Compound  Symmetry  Case  Theory  Remark  Result
Sc12Co5Zn  Immm  -  r2SCAN  -  net moment 0.00 μB/atom
Ba6As2PCl3  C2/m  -  r²SCAN+rVV10  -  electron density of states mass 1.1 m_e; effective density of conduction states at 300 K 3e+19 per cm³; distance to the next conduction band 0.45 eV; hole mass 4.7 m_e; hole density of states mass 7.8 m_e; effective density of valence states at 300 K 5.5e+20 per cm³
CoW3(PO4)6  R3  -  r²SCAN+U  -  calculated band gap 1.24 eV
diamond-cubic Ge  Fd-3m  Ga on Ge's site next to Ga on Ge's site  HSE06  -  net spin moment (charge -1) 1 μB
Gd3CoNi intermetallic  C2/m  (0 0 1) slab, Gd-terminated, with Gd and Co beneath  r2SCAN  -  surface energy 0.73 J/m2
LaAlH6  R-3m  holes  HSE06 + SOC  -  Seebeck coefficient at 300 K (doping 1e+18 per cm³) 596 μV/K; Seebeck coefficient at 300 K (doping 1e+19 per cm³) 398 μV/K; Seebeck coefficient at 300 K (doping 1e+20 per cm³) 208 μV/K; Seebeck coefficient at 300 K (doping 1e+21 per cm³) 63 μV/K
ordered Mg0.8Zn0.2Rh(1 1 0) slab  P4/mmm  4.3 Å film  r²SCAN+SOC  doubtful: it includes the strain energy of another functional's geometry  surface energy 1.66 J/m2
K2ZnS2 (potassium zinc sulfide)  Ibam  -  r²SCAN+rVV10  -  mean Bader charge (K) 0.81 e; mean Bader charge (Zn) 0.88 e; mean Bader charge (S) -1.24 e
Mg4CuGa intermetallic  I422  -  r2SCAN  -  nearest neighbours (Cu–Ga) 2.56 Å; nearest neighbours (Mg–Cu) 2.80 Å
ScPd4Sn intermetallic  C2/m  -  r2SCAN  -  shear modulus 23.9 GPa; Young's modulus 67.8 GPa; Poisson ratio 0.42; density 9.88 g/cm³; hydrostatic bulk modulus 133 GPa; universal anisotropy index 32
Pd7Au5 intermetallic  C2/m  (0 1 0) slab  r2SCAN  -  surface energy 1.54 J/m2
Cu3NbTe3S  R3m  -  r²SCAN+rVV10  -  calculated least direct gap 1.58 eV; calculated band gap with spin-orbit coupling 0.96 eV
cubic BaO(100)/tetragonal Sr2ZnN2(001) junction  -  -  r²SCAN+rVV10 with HSE06 band edges  -  valence offset (film less substrate) -1.58 eV; conduction offset (film less substrate) 0.0252 eV
BeCN2  I4122  -  HSE06  -  calculated least direct gap 4.30 eV
BaY2ZnO5 (barium yttrium zinc oxide)  Pnma  at 300 K  r2SCAN  -  lattice thermal conductivity 3.4 W/(m K); isotopically pure lattice thermal conductivity 3.4 W/(m K); lattice thermal conductivity in 100 nm grains 2.5 W/(m K); lattice thermal diffusivity 1.3 mm²/s; isochoric heat capacity 2.52 MJ/(m³ K); heat capacity weighted anharmonic linewidth percent of frequency 3.0
CdSn3O4 (cadmium tin oxide)  I4mm  at 6 GPa  rVV10  -  calculated band gap 0.59 eV
A15 Nb3Au(110) on rhombohedral ZnPtF6(01-12)  -  -  r²SCAN+rVV10  this method failed a lab check: work of separation  work of separation 4.41 J/m²
CdTe/Hg0.375Cd0.625Te on CdTe(110)  -  -  HSE06 + SOC  -  electron barrier from the first layer into the second -0.469 eV; hole barrier from the first layer into the second -0.194 eV; calculated first layer's gap 1.266 eV; calculated second layer's gap 0.603 eV
SrYSn6 intermetallic  P4/mmm  -  PBEsol + SOC  -  plasma energy 5.9 eV; root mean square Fermi speed 0.86 ×10⁶ m/s; coupling weighted logarithmic mean phonon energy 8.6 meV; coupling weighted root mean square phonon energy 10 meV; lambda times mean square phonon energy 74 meV²; phonon energy below which half of lambda lies 8.5 meV
Y2(CN2)3  C2/m  Mg on Y's site, in equilibrium with the phases into which the crystal would decompose  r²SCAN with HSE06 band edges  further charges may be stable  formation energy with Fermi level at valence band top (charge 0) 2.79 eV; formation energy with Fermi level at valence band top (charge -1) 3.83 eV
Zr2O (zirconium oxide)  Pnnm  -  r2SCAN  -  volume 15.9 Å³/atom
BaHgSbH  P3m1  -  r²SCAN+rVV10  -  electron density of states mass 0.059 m_e; effective density of conduction states at 300 K 3.6e+17 per cm³; distance to the next conduction band 1.79 eV; hole mass 0.22 m_e; hole density of states mass 0.46 m_e; effective density of valence states at 300 K 7.8e+18 per cm³
Pr2SmN3  P-3m1  -  r2SCAN  -  hole mass (in the ab plane) 0.44 m_e; hole mass (along c) 0.47 m_e
Ti5Mo2 intermetallic  I4/mmm  -  PBEsol  -  calculated band gap 0.00 eV
Hf3Sn2SSe9  P3m1  -  r²SCAN+rVV10  -  mean electron mass 0.43 m_e
AuAg2SnBi intermetallic  P3m1  -  HSE12s  -  calculated band gap 0.00 eV
Ta6MoMn5 intermetallic  Cmmm  -  r2SCAN  -  states at Fermi level with spin-orbit coupling 0.39 per eV per atom
K7O2I2Br  I4/mmm  -  r²SCAN+rVV10 shifted to the HSE06 gap  -  calculated onset above band gap 0.16 eV; onset of direct absorption at 10 per μm 5.16 eV; direct absorption at 589 nm 0.00 per μm; efficiency of an ideal solar cell 0.5 μm thick by direct absorption 10.7 %
La2MnPt6B (lanthanum manganese platinum boride)  R-3m  -  r²SCAN + SOC  -  orbital moments (spins along c, La) -0.001 μB; orbital moments (spins along c, Mn) 0.000 μB; orbital moments (spins along c, Pt) 0.004 μB; orbital moments (spins along a, Pt) 0.008 μB
Sc6AuAl3 intermetallic  P21/m  -  r2SCAN  -  electrons per atom (filled shells, Sc 3d) 1.9; band centre from the Fermi level (filled shells, Sc 3d) -1.47 eV; electrons per atom (filled shells, Au 5d) 9.5; band centre from the Fermi level (filled shells, Au 5d) -5.24 eV; electrons per atom (filled shells, Al 3p) 2.6; band centre from the Fermi level (filled shells, Al 3p) -2.20 eV
Hf3Nb2B6 (hafnium niobium boride)  Cmmm  -  r2SCAN  -  shear modulus 202 GPa; Young's modulus 473 GPa; Poisson ratio 0.17; density 10.3 g/cm³; hydrostatic bulk modulus 239 GPa; universal anisotropy index 0.11
PdZrF6 (palladium zirconium fluoride)  P-31c  at 300 K  r2SCAN  -  cubic forces at classical thermal displacements percent of harmonic 22; four phonon percent of heat carrying phonons scattering 18; tunnelling percent of conductivity 13